Computed values

Formula; Symmetry; Functional; Result
Ag2SeS3; #9; DFT (r2SCAN); "maximum phonon frequency 390 cm^-1; highest zone-centre LO frequency 390 cm^-1; DOS-weighted average phonon frequency ωav 160 cm^-1; equivalent Debye temperature for the first phonon frequency moment 308 K; largest frequency gap in the phonon band structure 41 cm^-1; phonon zero-point energy EZP 29.8 meV/atom"
Zr2Cd; #139; DFT (r2SCAN); "maximum phonon frequency 214 cm^-1; DOS-weighted average phonon frequency ωav 126 cm^-1; equivalent Debye temperature for the first phonon frequency moment 241 K; largest frequency gap in the phonon band structure 0 cm^-1; phonon zero-point energy EZP 23.4 meV/atom; cV(298 K) 0.245 J/(g K)"
Cu3WO6; Pa-3; DFT (r2SCAN); "maximum phonon frequency 867 cm^-1; highest zone-centre LO frequency 866 cm^-1; DOS-weighted average phonon frequency ωav 348 cm^-1; equivalent Debye temperature for the first phonon frequency moment 668 K; largest frequency gap in the phonon band structure 108 cm^-1; phonon zero-point energy EZP 64.7 meV/atom"
ScPtZn; #63; DFT (r2SCAN); "maximum phonon frequency 254 cm^-1; DOS-weighted average phonon frequency ωav 149 cm^-1; equivalent Debye temperature for the first phonon frequency moment 287 K; largest frequency gap in the phonon band structure 16 cm^-1; phonon zero-point energy EZP 27.8 meV/atom; cV(298 K) 0.233 J/(g K)"
Rb3NaW2O8; P-3m1; DFT (r2SCAN); "maximum phonon frequency 954 cm^-1; highest zone-centre LO frequency 953 cm^-1"
PtGeS3; #12; r2SCAN+rVV10; "maximum phonon frequency 438 cm^-1; highest zone-centre LO frequency 434 cm^-1; DOS-weighted average phonon frequency ωav 240 cm^-1; equivalent Debye temperature for the first phonon frequency moment 460 K; largest frequency gap in the phonon band structure 79 cm^-1; phonon zero-point energy EZP 44.6 meV/atom"
ZnNiPtO4; Imma; r2SCAN+U; "maximum phonon frequency 660 cm^-1; highest zone-centre LO frequency 658 cm^-1; DOS-weighted average phonon frequency ωav 370 cm^-1; equivalent Debye temperature for the first phonon frequency moment 711 K; largest frequency gap in the phonon band structure 0 cm^-1; phonon zero-point energy EZP 68.9 meV/atom"
Pb3Mg3(TeO6)(PO4)2; #150; DFT (r2SCAN); "maximum phonon frequency 1108 cm^-1; highest zone-centre LO frequency 1102 cm^-1; DOS-weighted average phonon frequency ωav 402 cm^-1; equivalent Debye temperature for the first phonon frequency moment 772 K; largest frequency gap in the phonon band structure 193 cm^-1; phonon zero-point energy EZP 74.8 meV/atom"
C8H18Cl4Si2; #2; r2SCAN+rVV10; "maximum phonon frequency 3103 cm^-1; highest zone-centre LO frequency 3103 cm^-1; DOS-weighted average phonon frequency ωav 1152 cm^-1; equivalent Debye temperature for the first phonon frequency moment 2210 K; largest frequency gap in the phonon band structure 1491 cm^-1; phonon zero-point energy EZP 214.3 meV/atom"
Cs4USe5; #79; r2SCAN+rVV10; "maximum phonon frequency 235 cm^-1; highest zone-centre LO frequency 235 cm^-1; DOS-weighted average phonon frequency ωav 92 cm^-1; equivalent Debye temperature for the first phonon frequency moment 177 K; largest frequency gap in the phonon band structure 46 cm^-1; phonon zero-point energy EZP 17.1 meV/atom"
orthorhombic antiperovskite Ba3GeO; -; r2SCAN+rVV10; "maximum phonon frequency 306 cm^-1; DOS-weighted average phonon frequency ωav 117 cm^-1; equivalent Debye temperature for the first phonon frequency moment 224 K; largest frequency gap in the phonon band structure 22 cm^-1; phonon zero-point energy EZP 21.7 meV/atom; cV(298 K) 0.240 J/(g K)"
YZnAsO; #129; DFT (r2SCAN); "maximum phonon frequency 580 cm^-1; highest zone-centre LO frequency 560 cm^-1; DOS-weighted average phonon frequency ωav 218 cm^-1; equivalent Debye temperature for the first phonon frequency moment 419 K; largest frequency gap in the phonon band structure 71 cm^-1; phonon zero-point energy EZP 40.6 meV/atom"